## I4/mmm MoSi2(110) on P-3m1 BaMg2As2(0001)
r²SCAN+rVV10 results
shortest distance across: 2.58 Å
interface dipole: 1.17 eV

## Pb2Se5 in No. 1, holes
r²SCAN with spin–orbit coupling results
remark: The undoped crystal's own electrons and holes change the coefficient by 10 μV/K or more up to 10¹⁸ per cm³ at 300 K, up to 10¹⁹ at 600 K and up to 10²⁰ at 900 K, and the second set's often at heavier doping and lower temperature too. Those values, of which some even have their sign reversed, hang on the gap, and on giving electrons and holes the same relaxation time. r2SCAN usually makes a gap too narrow. HSE06 gives these bands a gap of 0.59 eV
Seebeck coefficient at 900 K (doping 1e+18 per cm³): -124 μV/K
Seebeck coefficient at 900 K (doping 1e+19 per cm³): -90 μV/K
Seebeck coefficient at 900 K (doping 1e+20 per cm³): 160 μV/K
Seebeck coefficient at 900 K (doping 1e+21 per cm³): 129 μV/K

## Ga2Ni6H in No. 225
DFT (r2SCAN) results
permittivity at 633 nm (ε1): -15
permittivity at 633 nm (ε2): 25

## Ba3FeRuO8 in R3m
DFT (r2SCAN) results
net magnetic moment: 0.41 μB/atom